When CaNbVO6 in Cm is calculated with DFT (r2SCAN), the magnetic moment per formula unit is 0.00 μB. We ran HSE06+D3 on magnesium hydride (MgH2) in Cmce and found that its magnetic moment per formula unit is 0.00 μB. When YbMnZnSb2 in P3m1 is calculated with DFT (r2SCAN), the magnetic moment per formula unit is 0.00 μB. We ran DFT (r2SCAN) on Ti2TaC3 in Immm and found that its magnetic moment per formula unit is 0.00 μB. When Y2Cu2Al in Cmmm is calculated with DFT (r2SCAN), the magnetic moment per formula unit is 0.00 μB. When Pd2HfGa in Fm-3m is calculated with MS2, the magnetic moment per formula unit is 0.00 μB. We ran LDA+U+SOC on RbGdTe2 in R-3m (remark: other calculations of this phase find no net moment) and found that its magnetic moment per formula unit is 6.95 μB. We ran r²SCAN+rVV10 on rock-salt ytterbium monoselenide in Fm-3m and found that its magnetic moment per formula unit is 0.00 μB.